Hg2Zn2S3Se (P3m1)
functional: DFT-r2SCAN
shear modulus (Hill average): 21.38 GPa
Young's modulus (Hill average): 57.47 GPa
elastic constant C11: 83.95 GPa
elastic constant C12: 45.58 GPa
elastic constant C13: 43.85 GPa

1T-LiTiSe2 (P-3m1)
functional: DFT-PBEsol
density of states within about 0.2 eV of the Fermi level: 0.561 states/eV per atom
mean Fermi velocity: 3.506 10⁵ m/s
Drude plasma energy (mean over directions): 3.552 eV
Drude plasma energy (in the basal plane): 4.124 eV
Drude plasma energy (along c): 1.958 eV
resistivity times mean free path, ρλ (mean over directions): 15.27 10⁻¹⁶ Ω m²

RbAgFeF$_{6}$ (P4/nmm, #129)
functional: r2SCAN+U
computed band gap: 0.6 eV

SrGaAl (P63/mmc)
functional: DFT-r2SCAN
magnetic moment: 0.0 μB per atom

Rb$_{2}$Hg$_{3}$Sn$_{2}$F$_{12}$ (C2/m, #12)
functional: an independent-particle absorption spectrum (r2SCAN+rVV10, shifted to HSE06's gap)
birefringence at 589 nm: 0.647
refractive index at 589 nm: 1.93
computed height of the onset of absorption above the band gap: 0.07 eV

YFeI (P$\bar{3}$m1, #164), without spin polarization
functional: r2SCAN+rVV10
formation energy: -0.6 eV per atom

KLaCo$_{2}$O$_{5}$ (P4/mmm, #123)
functional: r2SCAN+U+rVV10
density: 5.38 g/cm³

Fe$_{4}$CrO$_{8}$ (C2/m, #12)
functional: r2SCAN+U
density: 4.73 g/cm³
energy above competing phases: 106 meV/atom

vacancy-ordered double perovskite Cs$_{2}$TeI$_{6}$, at p = 1 GPa
functional: MACE-MPA-0 (machine-learned potential)
remark: without LO-TO splitting
highest zone-center phonon: 151 cm⁻¹

RbNiFeF7 (Pc)
functional: r2SCAN+U
magnetic moment: 0.0 μB per atom

PdAs$_{2}$ (C2/c, #15)
functional: DFT-HSE06
computed least direct gap: 0.91 eV

Mg3ZnO4 (Pm-3m), -3% biaxial strain in the (001) plane, other dimensions held
functional: DFT-r2SCAN
electron effective mass: 0.32 electron masses

fluorite-type CoSi2 (Fm-3m), at 15 GPa
functional: DFT-PBEsol
density of states within about 0.2 eV of the Fermi level: 0.314 states/eV per atom
mean Fermi velocity: 7.900 10⁵ m/s
Drude plasma energy (mean over directions): 6.740 eV
resistivity times mean free path, ρλ (mean over directions): 8.864 10⁻¹⁶ Ω m²
lab value: CoSi2 (Fm-3m) at ambient pressure: plasma energy = 5.8 eV (optical)

Y$_{2}$InCu$_{3}$O$_{6}$ (C2/m, #12)
functional: PBEsol+U
remark: doubtful
hole mass (harmonic mean over directions): 1.996 m_e

Ca$_{2}$HfTiO$_{6}$ (P2$_{1}$/c, #14)
functional: DFT-r2SCAN
volume: 12 Å³ per atom

elpasolite Cs$_{2}$KAlF$_{6}$
functional: r2SCAN+rVV10
density: 4.35 g/cm³
energy above competing phases: -46 meV/atom
cohesive energy: 4.67 eV/atom

rock-salt AlAs (Fm-3m), neutral As-on-Al antisite, 54-atom cell, Al-rich
functional: DFT-r2SCAN
formation energy: 1.6 eV

Ti (P6/mmm), -1.5% biaxial strain in the (0001) plane, other dimensions held
functional: MEAM (force field)
lowest optical phonon at the zone centre (negative if imaginary): 70.20 cm⁻¹

Li$_{5}$BiI$_{2}$ (R3m, #160)
functional: r2SCAN+rVV10
computed band gap: 1.6 eV

3C-GaP
functional: vdW-DF2
remark: doubtful
electron effective mass: 0.22 electron masses
lab value: electron mass = 0.35 m_e (298 K)

Cu$_{3}$BeP$_{2}$ (P$\bar{4}$m2, #115)
functional: DFT-r2SCAN
formation energy: -0.1 eV per atom

Ac$_{2}$Hg$_{2}$InGa$_{5}$ (P$\bar{4}$m2, #115)
functional: PBEsol with the coupling to phonons
Sommerfeld coefficient γ: 4.63 mJ/(mol K²)

1T-LiTiS$_{2}$ (P$\bar{3}$m1, #164), (11$\bar{2}$0) biaxial strain, ε = -0.8%
functional: DFT-PBEsol
lattice constant a: 3.366 Å
lattice constant c: 6.106 Å
density: 3.277 g/cm³
mean distance to the nearest neighbour: 2.452 Å
shortest distance from Li to its first shell of neighbours: 2.510 Å
longest distance from Li to its first shell of neighbours: 2.517 Å
lab value: unstrained LiTiS2 (P-3m1): a = 3.455, c = 6.195 Å

Ni$_{4}$P$_{5}$S$_{3}$ (R3, #146), wavelength: 633, thickness: 200
functional: DFT-r2SCAN
least plasma energy over polarisations: 2.40 eV
ratio of the second-greatest to the greatest of the three principal plasma energies: 0.93
reflectance at 633 nm: 46 %
plasmonic quality −ε1/ε2 at 633 nm: 0.00
lightness L*: 75
redness a*: -1